Computed values

HSE06 hybrid DFT predicts that the (110) surface of Fr2TlRhF6 (Fm-3m) (9.8 Å film) has a γ_surf of 0.26 J/m^2. r2SCAN meta-GGA predicts that the (112̄6) rhombohedral ZnPd₃Ca₂ surface (R3̄m, #166) has a γ_surf of 1.13 J/m^2. r2SCAN meta-GGA gives the (101) surface of perovskite sodium uranate(V) a γ_surf of 0.98 J/m^2. HISS+SOC gives the (100) tetragonal NiRuSrSi₂ surface (I4̄m2, #119) (film 8.0 angstroms in thickness) (remark: doubtful: it includes the strain energy of another functional's geometry) a γ_surf of 1.45 J/m^2. r2SCAN meta-GGA predicts that the (101̄) monoclinic CdIr₅NiMgB₂ surface (P2/m, #10) has a γ_surf of 1.99 J/m^2. r2SCAN meta-GGA predicts that the (311) cubic magnesium scandium sulfide surface (Fd3̄m, #227) has a γ_surf of 0.81 J/m^2. HSE06 hybrid DFT predicts that the (100) monoclinic HfCu₂S₂Se surface (C2/m, #12) (film 9.2 angstroms in thickness) has a γ_surf of 0.24 J/m^2. r2SCAN+rVV10 gives the (11-20) surface of Lu5NiPb3 (P63/mcm) (no spin) a γ_surf of 1.25 J/m^2. r2SCAN meta-GGA gives the (011̄) triclinic SnGa₇Mg₁₅CuAg₈S₃₂ surface (P1, #1) a γ_surf of 0.59 J/m^2. HSE06 hybrid DFT predicts that the (010) surface of RuPSe (P21/c) (8.9 Å film) (remark: doubtful: it includes the strain energy of another functional's geometry) has a γ_surf of 1.31 J/m^2. r2SCAN meta-GGA predicts that the (110) cubic TlHgKTe surface (F4̄3m, #216) (film 11.3 angstroms in thickness) (remark: doubtful: the cells may differ in a second way, such as a distortion that only some of them made, so their differences needn't come from the stated change) has a γ_surf of 0.17 J/m^2. r2SCAN meta-GGA gives the (11-20) surface of RuPt (R-3m) (6.8 Å film) a γ_surf of 2.49 J/m^2. r2SCAN+D3(BJ)-ATM+SOC gives the (100) tetragonal SrB₂C₂ surface (P4/mbm, #127) (film 5.4 angstroms in thickness) (remark: doubtful: it includes the strain energy of another functional's geometry) a γ_surf of 2.11 J/m^2. r2SCAN+rVV10 predicts that the (010) surface of Ca7Tl3O2 (Cmmm) has a γ_surf of 0.80 J/m^2. r2SCAN meta-GGA gives the (101̄0) hexagonal Al₃Ba₁₀Ge₇ surface (P6₃/mcm, #193) (2 Ge termination above 2 Ba) a γ_surf of 0.63 J/m^2. HSE06 hybrid DFT predicts that the (112̄0) trigonal Ir₃Si₂ surface (P3̄m1, #164) (film 4.0 angstroms in thickness) (remark: doubtful: it includes the strain energy of another functional's geometry) has a γ_surf of 2.63 J/m^2. r2SCAN+rVV10 predicts that the (012) surface of BaCdPo2 (Pnma) (remark: perhaps lowered by a distortion) has a γ_surf of 0.48 J/m^2. r2SCAN meta-GGA gives the (131) monoclinic LaBa₅O₆ surface (C2/m, #12) (O termination above Ba₅LaO₄) a γ_surf of 0.41 J/m^2. r2SCAN meta-GGA predicts that the (11-20) surface of Ca3SbN (P63/mmc) has a γ_surf of 1.07 J/m^2. r2SCAN+U gives the (11-1) surface of AgCuCrF6 (C2/c) (ending in half a plane of Ag over F and Cu) a γ_surf of 0.55 J/m^2. r2SCAN+rVV10 predicts that the (100) surface of MgTe (I-43m) has a γ_surf of 0.26 J/m^2. r2SCAN+rVV10 gives the (061) orthorhombic InHg₂Br surface (Cmcm, #63) (remark: perhaps lowered by a distortion) a γ_surf of 0.35 J/m^2. r2SCAN meta-GGA gives the (211) surface of PdBe5 (F-43m) a γ_surf of 2.34 J/m^2. r2SCAN meta-GGA predicts that the (210) orthorhombic BeGeP₂ surface (Pna2₁, #33) (remark: may be polar) has a γ_surf of 1.06 J/m^2. r2SCAN meta-GGA predicts that the (001) tetragonal Ta₃Lu₂Ba₆TlO₁₈ surface (I4/m, #87) has a γ_surf of 1.11 J/m^2. r2SCAN+SOC gives the (101̄0) hexagonal CuY₂Mg₃ surface (P6₃/mmc, #194) (film 10.2 angstroms in thickness) (remark: doubtful: it includes the strain energy of another functional's geometry) a γ_surf of 0.96 J/m^2. r2SCAN meta-GGA gives the (10-14) surface of LiScTi2O6 (R3) a γ_surf of 1.10 J/m^2. r2SCAN meta-GGA predicts that the (100) orthorhombic HfCa₂O₄ surface (Pbca, #61) has a γ_surf of 1.11 J/m^2. r2SCAN+rVV10 gives the (201) surface of SbI (C2/m) a γ_surf of 0.15 J/m^2. r2SCAN+D4 predicts that the (011̄1) trigonal CS₂O₃F₂ surface (P3₁21, #152) has a γ_surf of 0.12 J/m^2. rev-vdW-DF2 predicts that the (101̄0) rhombohedral TaCaN₂ surface (R3̄m, #166) (film 4.5 angstroms in thickness) has a γ_surf of 2.78 J/m^2. r2SCAN meta-GGA gives the (310) cubic Mg₄P₆N₁₂Te surface (I4̄3m, #217) (remark: may be polar) a γ_surf of 2.08 J/m^2.